* FeNi3B2 [Fmm2]: r2SCAN meta-GGA μ_0M_s 0.68 T, spin polarization P at the Fermi energy -48 %